Calculated properties

r2SCAN run on NiFe₂Se₄ [Cm] finished: unit cell volume = 259.0 Å³, number of formula units Z = 2
r2SCAN run on LaRhGeO5 [Pbam] finished: unit cell volume (Z = 4) = 390.4 Å³, volume per atom = 12.20 Å³
r2SCAN+rVV10 run on NiAlO₃ [R3] finished: unit cell volume (hexagonal axes) = 261.0 Å³, number of formula units Z = 6, volume per atom = 8.700 Å³
MACE-MPA-0 (machine-learned potential) run on AgSnCl₃ [P1] finished: unit cell volume (5 atoms) = 170.3 Å³